| Compound | Symmetry | Method | Remark | Highest zone-center phonon [cm⁻¹] |
|---|---|---|---|---|
| CuMnSe₄SnZn | I4̄ | r2SCAN+rVV10 | without LO-TO splitting | 221 |